DFT results

When Sr4BiSbBr2 [P21/m] (2 + 2 superlattice) is calculated with PET-OMat-S (machine-learned potential), the bulk modulus B$_{0}$ is 21 GPa.
We ran r2SCAN meta-GGA on AlLa$_{3}$S$_{7}$Zn [#173] and found that its unsigned quadrupole coupling constant (QCC) of Zn is 47.6 MHz, its highest Zn NQR frequency is 14.3 MHz, its V$_{zz}$(Al) is -0.41 ×10²¹ V/m², its η of the EFG at Al is 0.00, its unsigned quadrupole coupling constant (QCC) of Al is 1.44 MHz and its highest Al NQR frequency is 0.432 MHz.
When GaNiSr$_{2}$ [#160] is calculated with r2SCAN meta-GGA, the theoretical electronic band gap is 0.00 eV.
We ran r2SCAN meta-GGA on ordered Mg$_{0.25}$Zn$_{0.75}$O [#8] and found that its direction-averaged coefficient of linear thermal expansion (CLTE) at room temperature is 4.3 ×10⁻⁶ K⁻¹, its mean CLTE, 300 K to 1000 K is 6.0 ×10⁻⁶ K⁻¹, its fully quasi-harmonic thermal expansion coefficient at room temperature is 4.4 ×10⁻⁶ K⁻¹, its thermodynamic Gruneisen parameter (300 K) is 0.66, its thermal pressure coefficient at room temperature is 1.8 MPa/K and its ΔV$_{ZP}$/V$_{static}$ is 0.76 % of volume.
When As$_{2}$BaSi [#122] (temperature: 600, bands: hse06, carriers: holes, doping: 19) is calculated with r2SCAN's bands fitted to HSE06's (with spin-orbit coupling), the input bandgap (HSE06+SOC) is 0.87 eV.
We ran r2SCAN meta-GGA on BaTi18N18 [P4/mmm] and found that its mass per unit volume is 5.12 g cm⁻³, its energy relative to competing phases is 67 meV per atom, its cohesive energy E$_{c}$ is 6.49 eV per atom and its Fermi-level density of states is 0.41 per eV per atom.
We ran r2SCAN meta-GGA on B$_{2}$InSc$_{2}$ [#65] and found that its ħω_p (intraband, unscreened) is 4.17 eV, its lowest bare plasma energy over all polarisations is 3.41 eV, its lowest plasmon excitation energy is 16.17 eV, its solar-weighted absorptance of an optically thick sample is 49 %, its luminous transmittance of a 10 nm thick film is 34 % and its width of the hyperbolic frequency range is 0.00 eV.
When RaY₂NiO₅ [Immm] is calculated with r2SCAN+U, the electron effective mass m$_{e}$* along the c direction is 0.56 mₑ, the a-axis electron effective mass is 0.96 mₑ and the b-axis electron effective mass is 0.98 mₑ.
When Ni4AgSn2Sb [I4/mmm] (on the lattice of Ni4InSn2Sb) is calculated with HSE06 hybrid DFT, the theoretical electronic band gap is 0.00 eV.
We ran r2SCAN+rVV10 on Te$_{2}$Y [#12] and found that its density of states at the Fermi level with spin-orbit coupling is 0.09 per eV per atom.
We ran r2SCAN+rVV10 on Ni$_{2}$PdTe$_{3}$ [#11] and found that its Ni 3d contribution to N(E$_{F}$) in states per eV per Ni atom is 0.74, its Pd 4d contribution to N(E$_{F}$) in states per eV per Pd atom is 0.35, its Te 5s contribution to N(E$_{F}$) in states per eV per Te atom is 0.017 and its Te 5p contribution to N(E$_{F}$) in states per eV per Te atom is 0.58.
We ran r2SCAN with spin–orbit coupling on holes in the valence band of As$_{3}$InZn$_{4}$ [#166] (remark: The undoped crystal's own electrons and holes change the coefficient by 10 μV/K or more up to 10²¹ per cm³ at 300 K, up to 10²¹ at 600 K and up to 10²¹ at 900 K, and the second set's often at heavier doping and lower temperature too. Those values, of which some even have their sign reversed, hang on the overlap, and on giving electrons and holes the same relaxation time. r2SCAN can close a real gap. HSE06 gives these bands no gap) and found that its thermoelectric power (TEP) at 600 K with doping of 1e+18 per cubic centimetre is -12 μV K⁻¹, its thermoelectric power (TEP) at 600 K with doping of 1e+19 per cubic centimetre is -12 μV K⁻¹ and its thermoelectric power (TEP) at 600 K with doping of 1e+20 per cubic centimetre is -11 μV K⁻¹.